Computed values

Within hybrid DFT (HSE06), substitutional Zr on the La site (Zr_{La}) in La₃GaO₆ [Cmc2₁] (site 4a at 0 0.11 0) is found to have a transition level above valence band (+1/-1) of 4.22 eV and a transition level below conduction band (+1/-1) of 1.26 eV.

Within hybrid DFT (HSE06), substitutional N on the S site (N_{S}) in MgGa₂Se₂S₂ [R-3m] (remark: further charges may be stable) is found to have a transition level above valence band (0/-1) of 0.58 eV and a transition level below conduction band (0/-1) of 1.80 eV.

O vacancy in Sr2SnO4 [Cmce] (site 8f at 0 0.16 0.05) was studied in hybrid DFT (HSE06) (remark: further charges may be stable), where its transition level above valence band (+2/0) equals 3.06 eV and its transition level below conduction band (+2/0) equals 1.54 eV.

Within DFT (r2SCAN), substitutional Na on the Cu site next to a H interstitial (Na_{Cu}–Hᵢ) in cuprite Cu₂O (remark: Na_Cu–H_i(-1) is lower with its parts further apart) is found to have a transition level above valence band (0/-1) of 0.85 eV.